formula; space group; case; method; remark; result
nickel metavanadate (NiV2O6); C2/c; -; r2SCAN+U shifted to the HSE06 gap; -; "refractive index at 589 nm (along c) 2.14; refractive index at 589 nm (perpendicular to the bc plane) 2.26; refractive index at 589 nm (along b) 2.30"
Ba2HfTaS6; R-3m; -; r²SCAN; -; "states at the Fermi level per eV per atom of its element (Ba 5d) 0.019; states at the Fermi level per eV per atom of its element (Hf 5d) 0.20; states at the Fermi level per eV per atom of its element (Ta 5d) 0.40; states at the Fermi level per eV per atom of its element (S 3p) 0.038"
MgHfAs2; R-3m; -; r²SCAN; -; "unscreened plasma energy of free electrons 2.42 eV; least unscreened plasma energy over polarisations 2.08 eV; lowest plasmon 0.60 eV; width of clear window above plasmon 0.44 eV; plasmonic quality −ε1/ε2 at 633 nm 0.20; sunlight absorbed by an opaque piece 56 %"
BaAlSiN3; P21; -; HSEsol; -; electron effective mass 0.51 electron masses
BiAuF8; P21/m; -; r2SCAN+rVV10 shifted to the HSE06 gap; -; "calculated onset above band gap 0.04 eV; onset of direct absorption at 10 per μm 2.83 eV; direct absorption at 589 nm 0.00 per μm; efficiency of an ideal solar cell 0.5 μm thick by direct absorption 8.6 %"
TiMo3Si2C6; P3m1; -1.5% axial strain in the [0001] direction; GGA-PBEsol; -; volume 11.8 Å³ per atom
Mg2SnGeN4; Pmn21; at 600 K; r²SCAN; -; "lattice thermal conductivity within one 100 nm grain (a) 13 W/(m K); lattice thermal conductivity within one 100 nm grain (b) 6.7 W/(m K); lattice thermal conductivity within one 100 nm grain (c) 11 W/(m K)"
beta-gold monoselenide; -; -; r2SCAN+rVV10; may be too low, without LO-TO splitting; highest phonon frequency 237 cm-1
Y2RhSbO7; Imma; T = 300 K; r²SCAN; -; "cubic forces at classical thermal displacements percent of harmonic 14; four phonon percent of heat carrying phonons scattering 8; tunnelling percent of conductivity 7"
2H-niobium disulphide; -; -; rVV10; -; lowest optical phonon at the zone centre (negative if imaginary) 32.36 cm⁻¹
TaV2Mo3; P4/mmm; -; r²SCAN; -; "field gradient Vzz (Ta) 1.23 ×10²¹ V/m²; field gradient's asymmetry (Ta) 0.00; quadrupole coupling size (Ta) 94.2 MHz; highest NQR line (Ta) 20.2 MHz; field gradient Vzz (V) -0.36 ×10²¹ V/m²; field gradient's asymmetry (V) 0.00"
Ni5GaSe2; I4/mmm; -; r2SCAN+rVV10; -; "nearest neighbours (Ni–Se) 2.31 Å; nearest neighbours (Ni–Ga) 2.50 Å; nearest neighbours (Ni–Ni) 2.50 Å"
KPt2S3; R-3m; interstitial H; r2SCAN with HSE06 band edges; -; "unpaired electrons (charge +1) 0.00; unpaired electrons (charge 0) 1; unpaired electrons (charge -1) 0.00"
β-barium metaphosphate; -; -; r²SCAN; -; highest polar longitudinal frequency 1335 cm-1
RbVN2; I-42d; -; r²SCAN; -; magnetic moment 0.00 μB per atom
AuCuSb; F-43m; -; r²SCAN; without LO-TO splitting; highest zone-center phonon 148 cm⁻¹
Y6PSe5; C2/m; -; r²SCAN; -; "mean Bader basin volume (Y) 16.0 Å³; mean Bader basin volume (P) 30.7 Å³; mean Bader basin volume (Se) 31.9 Å³"
Y2Ir3Pd2B4; Fmmm; -; r²SCAN; -; formation energy -0.70 eV per atom
CaPtZnAl2; I4mm; -; vdW-DF-C09; -; density of states within about 0.2 eV of the Fermi level 0.482 states/eV per atom
monoclinic aluminium niobate; C2/m; magnesium atom occupying an aluminum lattice site; DD-RSH-CAM; -; "transition level above valence band (+1/-1) 1.84 eV; transition level below conduction band (+1/-1) 4.80 eV"
LaY2Pd2AgIn3; Amm2; -; r²SCAN; -; "reflectance (450 nm) 52 %; reflectance (550 nm) 52 %; reflectance (633 nm) 54 %; reflectance (650 nm) 54 %"
Ba2InO3F; P4/nmm; -1% biaxial strain in the (001) plane; PET-OMAD-S (machine-learned potential); -; volume 17.0 Å³ per atom
lanthanum dioxycarbonate (La2O2(CO3)); C2/c; -; r2SCAN shifted to the HSE06 gap; -; "refractive index at long wavelengths 1.86; electronic permittivity 3.47; refractive index at 589 nm 1.89; birefringence at long wavelengths 0.038; birefringence at 589 nm 0.038; Abbe number 46"
C28H40N4O4; P-1; -; r2SCAN+rVV10; -; "energy above hull 132 meV/atom; cohesive energy 4.67 eV/atom; density 1.29 g/cm³"
RbCOF3; P21/c; -; r2SCAN shifted to the HSE06 gap; -; "refractive index at long wavelengths 1.42; electronic permittivity 2.01; refractive index at 589 nm 1.42; birefringence at long wavelengths 0.028; birefringence at 589 nm 0.029; Abbe number 110"
MgHF; I41md; -; HSE; -; "density 2.311 g/cm³; mean distance to the nearest neighbour 1.962 Å; lattice constant a 6.488 Å; lattice constant c 6.052 Å"
monoclinic CuNbO3 (110)/cubic InSb (100) heterostructure; -; -; r2SCAN+rVV10 with HSE06 band edges; -; "valence offset (film less substrate) -2.04 eV; conduction offset (film less substrate) 0.110 eV"
Mn(PF6)2; P-1; -; r2SCAN+U+rVV10 and HSE06; -; static dielectric constant 4.5
amorphous B56C39H5 at 2.531 g/cm³; -; -; r2SCAN+rVV10; a learned potential made the glass; "Young's modulus 360.175 GPa; mean coordination 4.507; mean bond length 1.659 Å; formation energy 0.350 eV/atom; pressure 5.515 GPa"
CsAgPbF6; P312; on the lattice of CsNaPbF6; HSE06+BSE; -; "binding energy of the lowest direct exciton 1.895 eV; energy of the lowest bright exciton 1.342 eV"
SrVO3Cl; Pnma; -; r²SCAN; -; "hole mass (along b) 1.1 m_e; hole mass (along c) 16 m_e; hole mass (along a) 38 m_e"
Mg3Rh3Sb; R-3m; -; r²SCAN; -; resistivity times mean free path along worst axis 24.4 ×10⁻¹⁶ Ω m²